First-principles data

MS1 run on tetragonal SbVZr in I4/mmm finished: volume of the conventional unit cell (Z = 4) = 232.0 Å³, volume per atom = 19.33 Å³
HSE06 run on Zn2Be3Ge2Si3N10 in Pmc21 finished: volume of the unit cell = 376.8 Å³, number of atoms in the cell = 40
r²SCAN+rVV10 run on monoclinic Bi3SbSe3Te3 in Pm finished: unit cell volume (10 atoms) = 314.1 Å³
PBE+D3(BJ) run on trigonal AsBi7S4 in P3m1 finished: unit cell volume (12 atoms) = 328.1 Å³, volume per atom = 27.34 Å³